Computed values

According to r2SCAN meta-GGA, Y₅Ni₂Au (I4/mcm, tetragonal) has an elastic constant (C11) of 77.1 GPa, an elastic constant (C12) of 77.0 GPa, an elastic constant (C13) of 56.6 GPa, an elastic constant (C33) of 80.4 GPa, an elastic constant (C44) of 15.6 GPa and an elastic constant (C66) of 10.6 GPa.
According to r2SCAN+rVV10, C₁₄H₃₂Br₆P₂Se (P1̄, triclinic) has an elastic constant (C24) of -0.6 GPa, an elastic constant (C25) of 0.3 GPa, an elastic constant (C26) of -2.6 GPa, an elastic constant (C34) of 4.3 GPa, an elastic constant (C35) of 2.3 GPa and an elastic constant (C36) of 1.2 GPa.
According to HSE06 hybrid DFT, CaMg2CdTe3Se (P1) has a calculated band gap of 1.65 eV.
At the HSE06 hybrid DFT level, Mg₂NiO₄ (Cmmm, orthorhombic) shows a calculated band gap of 2.95 eV.
According to PBEsol+DMFT at 600 K with a fixed double counting, V₃AsN (Cmcm, orthorhombic) has a magnetic ions' share of the states at the poorer edge of the gap by DMFT, taken as 0 if there is no gap or a wide band sets it of 0.00 %.
At the r2SCAN+rVV10 level, YbAgGe (P6̄2m, hexagonal) shows a formation energy of -0.59 eV per atom.
At the r2SCAN meta-GGA level, GdTiO3 (Pnma) shows a shear modulus of 81 GPa and a Young's modulus of 213 GPa.
At the r2SCAN meta-GGA level, Pt₅ZnTe (P4/mmm, tetragonal) shows a volume of 16.8 Å³ per atom.
According to r2SCAN+rVV10 shifted to the HSE06 gap, ammonium tin tribromide (NH₄SnBr₃) (R3, rhombohedral) has a refractive index at long wavelengths of 2.06, an electronic permittivity of 4.22, a refractive index at 589 nm of 2.30, a birefringence at long wavelengths of 0.070, a birefringence at 589 nm of 0.121 and an onset of direct absorption at 1 per μm of 2.33 eV.
At the r2SCAN+rVV10 level, Ba2RuAgN (P4/mmm) (remark: metallic, and in good metals electrons carry most of the heat) shows a bulk over shear modulus of 2.12, a longitudinal sound speed of 3.98 km/s, a transverse sound speed of 2.14 km/s, a mean sound speed of 2.39 km/s, a Debye temperature of 244 K and a minimum lattice thermal conductivity of 0.54 W/(m K).
According to r2SCAN+rVV10, Rb2TcBr4Cl2 (I4/mmm) has a largest atomic moment of 2.08 μB, a magnetisation of 0.00 T and a lead of parallel spins over the best other order of -12 meV per magnetic atom.
At the r2SCAN+rVV10 level, bismuth triiodide (BiI₃) (P3̄1m, trigonal) (T = 300 K) shows a lattice thermal conductivity (a) of 0.59 W/(m K), a lattice thermal conductivity (b) of 0.59 W/(m K) and a lattice thermal conductivity (c) of 0.42 W/(m K).
At the r2SCAN+rVV10 level, C₂H₁₈F₆N₈O₂Si (P1̄, triclinic) shows a calculated band gap of 5.67 eV.
At the r2SCAN meta-GGA level, SrS₄O₁₃ (C2/c, monoclinic) shows an elastic constant (C11) of 43.7 GPa, an elastic constant (C12) of 15.4 GPa, an elastic constant (C13) of 29.7 GPa, an elastic constant (C22) of 37.8 GPa, an elastic constant (C23) of 26.2 GPa and an elastic constant (C33) of 41.1 GPa.
At the r2SCAN and r2SCAN+rVV10 level, ZnInGaTe3S (P1) (remark: signs depend on the cell's orientation) shows an ions' part of the Pockels coefficient (r52) of -0.75 pm/V, an ions' part of the Pockels coefficient (r41) of -0.79 pm/V, an ions' part of the Pockels coefficient (r63) of -0.35 pm/V, an ions' part of the Pockels coefficient (r22) of -0.47 pm/V, an ions' part of the Pockels coefficient (r53) of -0.59 pm/V and an ions' part of the Pockels coefficient (r21) of 0.19 pm/V.
At the r2SCAN + spin-orbit coupling level, holes in Bi₂Sn₂Se₅ (P3̄m1, trigonal) (remark: The undoped crystal's own electrons and holes change the coefficient by 10 μV/K or more up to 10¹⁹ per cm³ at 300 K, up to 10²⁰ at 600 K and up to 10²⁰ at 900 K, and the second set's often at heavier doping and lower temperature too. Those values hang on the gap, and on giving electrons and holes the same relaxation time. r2SCAN usually makes a gap too narrow. HSE06 gives these bands a gap of 0.14 eV) shows a Seebeck coefficient at 600 K (doping 1e+18 per cm³) of 121 μV/K, a Seebeck coefficient at 600 K (doping 1e+19 per cm³) of 149 μV/K, a Seebeck coefficient at 600 K (doping 1e+20 per cm³) of 226 μV/K and a Seebeck coefficient at 600 K (doping 1e+21 per cm³) of 100 μV/K.
According to r2SCAN meta-GGA, Ti₄Co₂Pt₃ (P3̄m1, trigonal) has a volume of 14.8 Å³ per atom.
At the r2SCAN+rVV10 level, AgHgI (Pm) shows an electron density of states mass of 0.47 m_e, an effective density of conduction states at 300 K of 8.1e+18 per cm³, a distance to the next conduction band of 1.12 eV, a hole mass of 1.0 m_e, a hole density of states mass of 2.7 m_e and an effective density of valence states at 300 K of 1.1e+20 per cm³.
According to r2SCAN meta-GGA, a neutral missing Nb atom (v_Nb) in ilmenite-type lithium niobate (R3̄, rhombohedral) (Nb-rich) has a unrelaxed formation energy of 18.37 eV and a change of net moment of 1 μB.
According to r2SCAN+rVV10 with HSE06 band edges, a cubic CdSe (110)/CdZnTe₂ (112) [zincblende (110)] junction has a valence offset (film less substrate) of -0.820 eV and a conduction offset (film less substrate) of -0.959 eV.
According to r2SCAN meta-GGA, SrBiO3 (C2/c) has a calculated least direct gap of 1.00 eV and a calculated band gap with spin-orbit coupling of 0.84 eV.
According to r2SCAN+rVV10, Tl₂O (0001) on CsBr (110) has a work of separation of 0.268 J/m², a shortest distance across of 3.84 Å and an interface dipole of 0.368 eV.
At the r2SCAN+U level, Ca2CrNbO6 (P21/c) (at 600 K) shows a cubic forces at classical thermal displacements percent of harmonic of 20, a four phonon percent of heat carrying phonons scattering of 13 and a tunnelling percent of conductivity of 22.
At the r2SCAN meta-GGA level, ScCu₂P₂ (P3̄m1, trigonal) shows an elastic constant (C11) of 201 GPa, an elastic constant (C12) of 74.3 GPa, an elastic constant (C13) of 86.6 GPa, an elastic constant (C33) of 173 GPa, an elastic constant (C44) of 43.3 GPa and an elastic constant (C14) of 11.1 GPa.